NaBa2VO4(O2) (I4/mcm) was studied in DFT-r2SCAN, where its cell volume (40 atoms) equals 646.4 Å³.

Within r2SCAN+rVV10, VP4 (C2/c) is found to have a unit cell volume (Z = 4) of 327.2 Å³ and a volume per atom of 16.36 Å³.

LiCa2NS (#123) was studied in LAK, where its cell volume V (5 atoms) equals 89.23 Å³.

Pt2In2Te5 (I4/mmm) was studied in r2SCAN+rVV10, where its unit cell volume equals 500.6 Å³ and its number of atoms in the cell equals 18.

Within DFT-PBE, PbSiC2 (P-4m2) is found to have a cell volume (Z = 1) of 56.37 Å³.

Within MACE-MPA-0 (machine-learned potential), Co4Cu7Si (P-43m) is found to have a unit cell volume (Z = 1) of 169.9 Å³.

Within BEEF-vdW, Hf2Te3Se3 (Pm) is found to have a unit cell volume of 223.9 Å³ and a number of formula units Z of 1.

Within WC, HfPt2 (#139) is found to have a conventional cell volume (Z = 2) of 101.6 Å³ and a volume per atom of 16.93 Å³.

C2CdN2Se2 (#14) was studied in r2SCAN+D3(BJ), where its conventional cell volume (14 atoms) equals 281.1 Å³ and its volume per atom equals 20.08 Å³.

K2NiF4-type Sr2TiO4 was studied in LAK, where its conventional cell volume (Z = 2) equals 195.6 Å³ and its volume per atom equals 13.97 Å³.

Within DFT-PBEsol, CuSnBi (#215) is found to have a unit cell volume (Z = 4) of 284.4 Å³.

GeSc2Se4 (#119) was studied in DFT-PBE, where its conventional cell volume equals 333.9 Å³ and its number of formula units Z equals 2.

Within MS-PBEl, BaRh2In (#166) is found to have a volume of the conventional unit cell (hexagonal axes, 12 atoms) of 313.5 Å³ and a volume per atom of 26.12 Å³.

Within DFT-r2SCAN, Sn3BN5 (#62) is found to have a cell volume V of 412.6 Å³ and a number of formula units Z of 4.

Ba3Nb2Mo2O13 (I4/mmm) was studied in DFT-r2SCAN, where its unit cell volume equals 558.0 Å³ and its number of atoms in the cell equals 40.

Within DFT-PBEsol, rock-salt GeS (#225) is found to have a cell volume V (8 atoms) of 151.9 Å³.